crystal; space group; method; result
monoclinic CsHSe; No. 6; r2SCAN+rVV10; "cell volume 85.28 Å³; number of formula units Z 1"
V3Co; Pm-3n; r2SCAN meta-GGA; "cell volume 98.32 Å³; number of atoms in the cell 8"
orthorhombic Zr2CoNiGe2; No. 26; DFT (PBEsol); cell volume (Z = 2) 181.5 Å³
orthorhombic Y3RhIr2Zn2In; No. 38; r2SCAN meta-GGA; cell volume (18 atoms) 353.5 Å³